Task: estimate the r2SCAN+rVV10 result for C2H10Ga2Ge4N2O12 in P-1.
Answer: mean atoms-in-molecules (AIM) basin volume for N 12.1 Å3, mean atoms-in-molecules (AIM) basin volume for H 3.6 Å3, mean atoms-in-molecules (AIM) basin volume for Ga 8.7 Å3, mean atoms-in-molecules (AIM) basin volume for Ge 7.9 Å3, mean atoms-in-molecules (AIM) basin volume for C 7.9 Å3 and mean atoms-in-molecules (AIM) basin volume for O 16.5 Å3